LaCe2YP4 in #10 by r2SCAN => energy above hull 13 meV/atom, cohesive energy 5.49 eV/atom, states at Fermi level 0.76 per eV per atom, unenhanced Sommerfeld coefficient 14.24 mJ/(mol K²), density 5.11 g/cm³
Zr6RhSn2 in #189 by r2SCAN => energy above hull 0.0 meV/atom, cohesive energy 5.70 eV/atom, states at Fermi level 0.92 per eV per atom, unenhanced Sommerfeld coefficient 19.53 mJ/(mol K²), density 7.47 g/cm³, formation energy with spin-orbit coupling -0.578 eV/atom
Y2Pt9Ge in P4/mmm by r2SCAN => energy above hull 77 meV/atom, cohesive energy 6.05 eV/atom, states at Fermi level 0.52 per eV per atom, unenhanced Sommerfeld coefficient 14.8 mJ/(mol K²), density 16.79 g/cm³, formation energy with spin-orbit coupling -0.732 eV/atom
Mg6AgSn5 in #65 by r2SCAN => energy above hull 141 meV/atom, cohesive energy 2.51 eV/atom, states at Fermi level 0.33 per eV per atom, unenhanced Sommerfeld coefficient 9.4 mJ/(mol K²), density 5.13 g/cm³, formation energy with spin-orbit coupling -0.060 eV/atom
Sc3Ni2Au in #123 by r2SCAN => energy above hull 15 meV/atom, cohesive energy 4.72 eV/atom, states at Fermi level 0.69 per eV per atom, unenhanced Sommerfeld coefficient 9.72 mJ/(mol K²), density 7.38 g/cm³, formation energy with spin-orbit coupling -0.597 eV/atom
Cs3As2 in C2/c by r2SCAN+rVV10 => energy above hull 2 meV/atom, cohesive energy 2.28 eV/atom, states at Fermi level 0.47 per eV per atom, unenhanced Sommerfeld coefficient 5.55 mJ/(mol K²), density 4.53 g/cm³
SrIrCu2 in #166 by r2SCAN => energy above hull 78 meV/atom, cohesive energy 4.28 eV/atom, states at Fermi level 0.49 per eV per atom, unenhanced Sommerfeld coefficient 4.60 mJ/(mol K²), density 8.46 g/cm³, formation energy with spin-orbit coupling -0.104 eV/atom
La2Ni3ZnGa4 in #115 by r2SCAN => energy above hull 35 meV/atom, cohesive energy 4.02 eV/atom, states at Fermi level 0.77 per eV per atom, unenhanced Sommerfeld coefficient 18.2 mJ/(mol K²), density 7.41 g/cm³
NiMnTe6 in #148 by r2SCAN => energy above hull 151 meV/atom, cohesive energy 2.77 eV/atom, states at Fermi level 0.56 per eV per atom, unenhanced Sommerfeld coefficient 10.64 mJ/(mol K²), density 7.12 g/cm³, formation energy with spin-orbit coupling -0.089 eV/atom
V4MoSn in #65 by r2SCAN => energy above hull 94 meV/atom, cohesive energy 4.64 eV/atom, states at Fermi level 0.80 per eV per atom, unenhanced Sommerfeld coefficient 11.34 mJ/(mol K²), density 7.76 g/cm³, formation energy with spin-orbit coupling -0.047 eV/atom
CaPm3Mn4O12 in #6 by r2SCAN+U => energy above hull 0.0 meV/atom, states at Fermi level 0.10 per eV per atom, unenhanced Sommerfeld coefficient 4.6 mJ/(mol K²), density 6.46 g/cm³, net moment without 4f moments 15.00 μB per formula unit
Zr2Pd3Si4 in #64 by r2SCAN => energy above hull 56 meV/atom, cohesive energy 5.46 eV/atom, states at Fermi level 0.37 per eV per atom, unenhanced Sommerfeld coefficient 7.83 mJ/(mol K²), density 7.30 g/cm³
ScZrRhIr in F-43m by r2SCAN => energy above hull 34 meV/atom, cohesive energy 6.57 eV/atom, states at Fermi level 0.62 per eV per atom, unenhanced Sommerfeld coefficient 5.88 mJ/(mol K²), density 10.4 g/cm³, formation energy with spin-orbit coupling -0.992 eV/atom
NiRh2Zn4 in #139 by r2SCAN => energy above hull 30 meV/atom, cohesive energy 3.42 eV/atom, states at Fermi level 0.17 per eV per atom, unenhanced Sommerfeld coefficient 2.80 mJ/(mol K²), density 8.83 g/cm³
Zr3Tc2Au in #123 by r2SCAN => energy above hull 0.0 meV/atom, cohesive energy 6.03 eV/atom, states at Fermi level 0.66 per eV per atom, unenhanced Sommerfeld coefficient 9.30 mJ/(mol K²), density 10 g/cm³, formation energy with spin-orbit coupling -0.535 eV/atom
SrBi2Sb in #123 by r2SCAN+rVV10 => energy above hull 89 meV/atom, cohesive energy 2.96 eV/atom, states at Fermi level 0.46 per eV per atom, unenhanced Sommerfeld coefficient 4.36 mJ/(mol K²), density 8.49 g/cm³, formation energy with spin-orbit coupling -0.501 eV/atom
Sc5Mo2C7 in #65 by r2SCAN => energy above hull 0.0 meV/atom, cohesive energy 6.61 eV/atom, states at Fermi level 0.20 per eV per atom, unenhanced Sommerfeld coefficient 6.7 mJ/(mol K²), density 4.73 g/cm³
Fe2Co4Ge2C in I4/mmm by r2SCAN => energy above hull 216 meV/atom, cohesive energy 4.81 eV/atom, states at Fermi level 0.23 per eV per atom, unenhanced Sommerfeld coefficient 4.77 mJ/(mol K²), density 8.43 g/cm³
Ba16Pt3Ag5 in #8 by r2SCAN => energy above hull 41 meV/atom, cohesive energy 3.03 eV/atom, states at Fermi level 0.67 per eV per atom, unenhanced Sommerfeld coefficient 37.7 mJ/(mol K²), density 4.64 g/cm³, formation energy with spin-orbit coupling -0.342 eV/atom
LaNi2Ir3 in #191 by r2SCAN => energy above hull 0.0 meV/atom, cohesive energy 6.22 eV/atom, states at Fermi level 0.78 per eV per atom, unenhanced Sommerfeld coefficient 11.04 mJ/(mol K²), density 14.23 g/cm³, formation energy with spin-orbit coupling -0.465 eV/atom
Gd3NiPdAgIn3 in #174 by r2SCAN => energy above hull 0.0 meV/atom, cohesive energy 4.06 eV/atom, states at Fermi level 0.68 per eV per atom, unenhanced Sommerfeld coefficient 14.31 mJ/(mol K²), density 9.11 g/cm³
TiBiSb in #46 by r2SCAN => energy above hull 102 meV/atom, cohesive energy 3.45 eV/atom, states at Fermi level 0.27 per eV per atom, unenhanced Sommerfeld coefficient 1.89 mJ/(mol K²), density 9.14 g/cm³, formation energy with spin-orbit coupling -0.247 eV/atom
SrCaGa2N2 in #99 by r2SCAN => energy above hull 50 meV/atom, cohesive energy 3.95 eV/atom, states at Fermi level 0.16 per eV per atom, unenhanced Sommerfeld coefficient 2.34 mJ/(mol K²), density 4.72 g/cm³
Ca2Ir3Ge5 in #72 by r2SCAN => energy above hull 3 meV/atom, cohesive energy 5.13 eV/atom, states at Fermi level 0.34 per eV per atom, unenhanced Sommerfeld coefficient 8.1 mJ/(mol K²), density 9.36 g/cm³, formation energy with spin-orbit coupling -0.622 eV/atom